Calculated properties

crystal  symmetry  functional  remark  result
tetragonal Ca2IrIn8  P4/mmm  DFT-r2SCAN  -  total spin moment 0.00 μB/formula unit
orthorhombic Cs2Zn3Se4  Ibam  r²SCAN+rVV10  -  total magnetic moment per formula unit 0.00 μB
cubic MgPdTe  F-43m  DFT-PBE  -  magnetic moment per formula unit 0.00 μB
CoAl2TeO8  Cmmm  DFT-HSE06  other calculations of this phase find no net moment  magnetic moment 1.00 μB/formula unit
orthorhombic TaVCo2Si2  Pmc21  DFT-r2SCAN  -  total magnetic moment per formula unit 0.00 μB
tetragonal Ni4Zn3Ge  I4/mmm  DFT-r2SCAN  -  total magnetic moment 0.00 μB per formula unit
tetragonal Pr7BiO8I8  P4mm  DFT-r2SCAN  4f moments left out  total magnetic moment per formula unit 0.00 μB
tetragonal Ba4Cu3O6F2  I4/mmm  r²SCAN+U  -  net magnetic moment 0.00 μB per formula unit
tetragonal NH4In8(PH4)I10  P-4  r²SCAN+rVV10  -  magnetic moment 0.00 μB/formula unit
orthorhombic RbCoPu2S4  Cmcm  DFT-r2SCAN  -  magnetic moment 0.00 μB per formula unit
cubic TiCo  Pm-3m  DFT-HSE06  doubtful  net moment 0.91 μB/formula unit
rhombohedral NiFe  R-3m  DFT-PBE  -  total spin moment 3.19 μB/formula unit
tetragonal ZrVCu2Ge4  P4mm  DFT-r2SCAN  -  net magnetic moment 0.1 μB per formula unit
orthorhombic BaSrI4  Pmn21  r²SCAN+rVV10  -  magnetic moment 0.00 μB per formula unit
orthorhombic La3TaO7  Pnma  DFT-r2SCAN  -  net moment per formula unit 0.00 μB
Sc12Ni6Si  Im-3  DFT-r2SCAN  -  net moment per formula unit 0.00 μB
C15b Laves phase CaMgNi4  -  DFT-r2SCAN  -  magnetic moment 1.38 μB per formula unit
hexagonal Ti2AgAl3  P63/mmc  DFT-r2SCAN  another spin order may be lower  total spin moment 1.76 μB/formula unit
tetragonal Ba2Bi  I4/mmm  DFT-r2SCAN  -  total magnetic moment per formula unit 0.00 μB
rhombohedral CsClF2  R-3m  DFT-r2SCAN  -  total magnetic moment 0.00 μB/formula unit
cubic Ni3Ga  Pm-3m  DFT-PBE  -  magnetic moment 0.78 μB per formula unit
monoclinic Li5MnCl7  P2/m  r²SCAN+U+rVV10  the magnetic order is undecided  magnetic moment 5.00 μB/formula unit
CsOsF6  R-3  DFT-PBEsol  other calculations of this phase find no net moment  net moment per formula unit 3.00 μB
orthorhombic Ce8Pt2ZrO20  Cmmm  DFT-r2SCAN  -  total magnetic moment per formula unit 0.58 μB